## TlHoS2 (space group R-3m), holes
DFT-HSE06 results
Seebeck coefficient at 300 K (doping 1e+18 per cm³): 367 μV/K
Seebeck coefficient at 300 K (doping 1e+19 per cm³): 181 μV/K
Seebeck coefficient at 300 K (doping 1e+20 per cm³): 54 μV/K

## cotunnite-type CaH₂, holes
HSE06 + spin-orbit coupling results
Seebeck coefficient at 300 K (doping 1e+18 per cm³): 621 μV/K
Seebeck coefficient at 300 K (doping 1e+19 per cm³): 423 μV/K
Seebeck coefficient at 300 K (doping 1e+20 per cm³): 235 μV/K
Seebeck coefficient at 300 K (doping 1e+21 per cm³): 88 μV/K

## Ba3YInS6 (space group R-3c), holes
r²SCAN + spin-orbit coupling results
Seebeck coefficient at 300 K (doping 1e+18 per cm³): 674 μV/K
Seebeck coefficient at 300 K (doping 1e+19 per cm³): 476 μV/K
Seebeck coefficient at 300 K (doping 1e+20 per cm³): 282 μV/K
Seebeck coefficient at 300 K (doping 1e+21 per cm³): 110 μV/K

## Na₄SnS₄ (space group P4̄2₁c, no. 114), free carriers (electrons)
r²SCAN + spin-orbit coupling results
Seebeck coefficient at 300 K (doping 1e+18 per cm³): -362 μV/K
Seebeck coefficient at 300 K (doping 1e+19 per cm³): -177 μV/K
Seebeck coefficient at 300 K (doping 1e+20 per cm³): -52 μV/K